Within r2SCAN, Nb2Mo2O11 (space group P21/c) is found to have a unit cell volume of 423.6 Å³ and a number of formula units Z of 2.
CaRuPtSi2 (space group I-4m2) was studied in LDA, where its unit cell volume equals 162.6 Å³ and its number of formula units Z equals 2.
Within r²SCAN+SOC, Cs2InBr5 (space group P4/mmm) is found to have a unit cell volume (Z = 1) of 332.8 Å³ and a volume per atom of 41.60 Å³.
Li2Cu5S5 (space group P3m1) was studied in PBEsol, where its unit cell volume equals 365.5 Å³ and its number of formula units Z equals 2.
Within B3LYP, Zn16PoO15 (space group Cm) is found to have a unit cell volume (64 atoms) of 837.8 Å³.
Within r2SCAN, HgIBr (space group Cmc21) is found to have a unit cell volume of 471.0 Å³, a number of atoms in the cell of 12 and a volume per atom of 39.25 Å³.
BaIrO3 (space group Pnma) was studied in r2SCAN, where its unit cell volume (20 atoms) equals 297.6 Å³.
Within MACE-MPA-0 (machine-learned potential), C40 NbSi2 (space group P6422) is found to have a unit cell volume of 132.1 Å³, a number of formula units Z of 3 and a volume per atom of 14.68 Å³.